Formula & Symmetry & Case & Functional & Average fractional linewidth Γ/ω at T = 300 K from the phonon BTE with an ML potential [%] & Relative coherence contribution to the lattice thermal conductivity at 300 K (BTE, machine-learned potential) [%] & MLIP-BTE ratio of four-phonon to total scattering for heat-conducting modes at T = 300 K [%] & Cutoff MFP giving half of the total lattice thermal conductivity at 300 K by the BTE with a machine-learned force field [nm] \\
\hline
ruthenium beryllium silicide RuBe4Si & F-43m & temperature: 300 & Boltzmann equation in PET-MAD, on a structure that the potential relaxed and DFT didn't & 0.91 & 2.14 & 4.5 & 31.3 \\